Calculations on conduction electrons in rhombohedral ScF₃ (#167) with HSE06 with spin–orbit coupling yield a (S²σ/τ)_max at T = 300 K of 42 ×10¹⁰ W/(m K² s), a (S²σ/τ)_max at T = 600 K of 74 ×10¹⁰ W/(m K² s) and a (S²σ/τ)_max at T = 900 K of 91 ×10¹⁰ W/(m K² s).
Calculations on α-AgGaO₂ (biaxially strained by +2.25% in the (0001) plane, cell otherwise fixed) with GLLB-SC yield an electron effective mass m* of 0.33 m_e.
With EAM (force field), we obtain for Ti₂Ag₅ (#166) (under an applied pressure of 6 GPa) a mean atomic volume of 16.5 Å³ per atom.
With r2SCAN with HSE06's shift, we obtain for melt-quenched amorphous Zr₀.₆₇Si₀.₃₃O₂ (remark: a learned potential made the glass) a calculated band gap energy by the Tauc method of 5.353 eV and a RI at 633 nm of 1.948.
With DFT (r2SCAN), we obtain for Cu₂InF₈ (#12) a bare plasma frequency ω_pl of 1.82 eV, an RMS Fermi velocity of 4.10 ×10⁵ m/s, a ρ·λ of 60.6 ×10⁻¹⁶ Ω m², a lowest free-carrier plasma energy of 0.06 eV, a Drude plasma energy (maximum over directions) of 3.16 eV and a figure of merit ρλ along the optimal transport axis of 20.2 ×10⁻¹⁶ Ω m².
With r2SCAN+rVV10 with HSE06 band edges, we obtain for fluorite CaF₂(110) on a monoclinic LaTaO₄(001) substrate, fit 2 a ΔE_v (CaF₂ relative to LaTaO₄) of -2.76 eV and a ΔE_c (CaF₂ relative to LaTaO₄) of 1.73 eV.
Calculations on Gd₃ONSe₂ (#12) (at a temperature of 600 K) with DFT (r2SCAN) yield a cutoff frequency for 50% of the phonon heat transport in 100 nm grains of 61 cm^-1 and a cutoff frequency for 90% of the phonon heat transport in 100 nm grains of 163 cm^-1.
With r2SCAN+rVV10, we obtain for C₁₆H₁₆N₂O₁₀Zn (#1) an effective hole mass along a direction 6 degrees from the crystallographic b axis of 9.0 m_e and a hole mass 11° off the ab-plane normal of 25 m_e.